Calculated properties

* alpha-Al2O3 (R-3c, #167), (C_Al–V_O) defect complex: r2SCAN (remark: C_Al–v_O(-1) can rearrange into a lower defect; C_Al–v_O(-2) can rearrange into a lower defect; C_Al–v_O can rearrange into a lower defect) E(−1/−2) - E_VBM 5.84 eV
* YWN3 (P21/m, #11), Nb_W: DD-RSH-CAM (remark: further charges may be stable) E(+3/−1) - E_VBM 0.87 eV, E_CBM - E(+3/−1) 1.90 eV
* CdSiAsP (Cc, #9), Al_Si: HSE06 E(0/−1) - E_VBM 0.02 eV, E_CBM - E(0/−1) 1.79 eV
* ilmenite-type MgGeO3, Ge_i: DD-RSH-CAM (remark: further charges may be stable) E(+1/0) - E_VBM 5.32 eV, E_CBM - E(+1/0) 2.36 eV
* chalcopyrite CdSnP2, H_i: HSE06 E(+1/0) - E_VBM 1.20 eV, E_CBM - E(+1/0) 0.00 eV
* Ba5SnTe6 (C2/m), interstitial H: DD-RSH-CAM E(+1/−1) - E_VBM 1.32 eV, E_CBM - E(+1/−1) 1.23 eV
* ZnAl2Se4 (I-4, #82), Se_i: HSE06 (remark: further charges may be stable) E(+2/0) - E_VBM 0.88 eV, E_CBM - E(+2/0) 2.42 eV, E(0/−2) - E_VBM 2.91 eV, E_CBM - E(0/−2) 0.39 eV
* Ba2Ti4O9F2 (C2/m), N on O's site, site 4i at 0.35 0 0.44: HSE06 E(+1/0) - E_VBM 0.54 eV, E_CBM - E(+1/0) 3.57 eV, E(0/−1) - E_VBM 1.94 eV, E_CBM - E(0/−1) 2.17 eV
* Ba2MgAs2 (Cmc21, #36), La_Ba, Wyck. 4a, frac. coords. 0 0.04 0: r2SCAN+rVV10 with HSE06 band edges E(+1/0) - E_VBM 1.44 eV, E_CBM - E(+1/0) 0.02 eV
* MgZn3Se4 (I-42m, #121), F_Se: HSE06 E(+1/−1) - E_VBM 2.29 eV, E_CBM - E(+1/−1) 0.39 eV
* cubic ZnIn2S4 (Fd-3m, #227), V_S: HSE06 (remark: further charges may be stable) E(+2/0) - E_VBM 1.92 eV, E_CBM - E(+2/0) 0.44 eV
* scheelite-type ZrSiO4, H_i: r2SCAN with HSE06 band edges E(+1/−1) - E_VBM 4.62 eV, E_CBM - E(+1/−1) 1.36 eV
* cubic SrTiO3, Li_Sr: HSE06 (remark: The perfect crystal gains by a distortion that a defect or a carrier set off in another calculation, so it is probably unstable at 0 K, and these numbers are for the undistorted form) E(+1/−1) - E_VBM 0.63 eV, E_CBM - E(+1/−1) 2.70 eV
* Zn3In2Se6 (R3, #146), V_Zn: r2SCAN+rVV10 with HSE06 band edges E(0/−1) - E_VBM 0.82 eV, E_CBM - E(0/−1) 1.06 eV, E(−1/−2) - E_VBM 1.30 eV, E_CBM - E(−1/−2) 0.58 eV
* spinel ZnGa2O4, Ga_Zn: DD-RSH-CAM (remark: further charges may be stable) E(+1/0) - E_VBM 5.81 eV, E_CBM - E(+1/0) 0.03 eV
* BaPbF6 (R-3, #148), Pb_Ba: r2SCAN with HSE06 band edges (remark: further charges may be stable) E(+2/0) - E_VBM 1.58 eV, E_CBM - E(+2/0) 3.78 eV
* amorphous Ta2O5, Se on O's site, mean over sites: HSE06 (remark: this method failed its lab check; a learned potential made the glass) E(+2/+1) - E_VBM 3.17 eV, E_CBM - E(+2/+1) 1.72 eV, E(+1/0) - E_VBM 2.29 eV, E_CBM - E(+1/0) 2.60 eV, E(0/−1) - E_VBM 4.59 eV, E_CBM - E(0/−1) 0.30 eV
* Al2SbAs (I-42d, #122), As_Al: HSE06 E(+2/+1) - E_VBM 0.38 eV, E_CBM - E(+2/+1) 1.45 eV, E(+1/0) - E_VBM 0.81 eV, E_CBM - E(+1/0) 1.02 eV
* BaAg2O2 (I41/amd), Ag on Ba's site: DD-RSH-CAM E(−1/−2) - E_VBM 3.33 eV, E_CBM - E(−1/−2) 0.43 eV, E(−2/−3) - E_VBM 3.40 eV, E_CBM - E(−2/−3) 0.36 eV
* PrOBr (P4/nmm, #129), N_O: r2SCAN+rVV10 with HSE06 band edges (remark: 4f levels left out) E(+2/0) - E_VBM 1.44 eV, E_CBM - E(+2/0) 4.09 eV, E(0/−1) - E_VBM 1.89 eV, E_CBM - E(0/−1) 3.64 eV
* trigonal Y2O2S, V_S: DD-RSH-CAM (remark: further charges may be stable) E(+2/+1) - E_VBM 2.60 eV, E_CBM - E(+2/+1) 2.28 eV, E(+1/0) - E_VBM 3.48 eV, E_CBM - E(+1/0) 1.40 eV
* HfZrO4 (Pc, #7), (F_O–Ga_Hf) defect complex, long-range-ordered alloy: HSE06 E(+1/0) - E_VBM 0.64 eV, E_CBM - E(+1/0) 4.94 eV
* beta-Li3TaO4 (C2/c), F on O's site, site 8f at 0.2 0.12 0.37: HSE06 (remark: further charges may be stable) E(+1/−1) - E_VBM 4.98 eV, E_CBM - E(+1/−1) 1.23 eV
* wurtzstannite Cu2HgGeS4, Sb_Ge: r2SCAN with HSE06 band edges E(+1/0) - E_VBM 0.89 eV, E_CBM - E(+1/0) 0.29 eV